Q: What does HSE06 give for Rb2NaNiF6 (space group I4/mmm)?
A: The theoretical band gap is 2.79 eV.

Q: What does r²SCAN give for Cd₃UO₆ (cadmium uranium oxide) (space group R3̄, no. 148)?
A: The theoretical band gap is 2.05 eV.

Task: estimate the r2SCAN+U result for Cd6NiO8 (space group Fm-3m).
Answer: theoretical band gap 0.80 eV

Q: What does r2SCAN+rVV10 give for C₁₀H₁₀O₁₂Zn₂ (space group P2₁/c, no. 14)?
A: The theoretical band gap is 3.28 eV.

Task: estimate the HSE06 result for CsLi₂AlAs₂ (cesium lithium aluminum arsenide) (space group Ibam, no. 72).
Answer: theoretical band gap 2.08 eV

Task: estimate the HSE06@PBE result for Ga₂AlSb₃ (gallium aluminum antimonide) (space group Cm, no. 8).
Answer: theoretical band gap 0.80 eV

Task: estimate the r2SCAN+rVV10 result for CuInGeSe4 (space group I-4).
Answer: theoretical band gap 1.04 eV
When CuInGeSe4 (tetragonal) is measured, the band gap is 1.26 eV.

Q: What does r²SCAN give for Fe₅Ga₃Sn₂ intermetallic (space group Cmcm, no. 63)?
A: The theoretical band gap is 0.00 eV.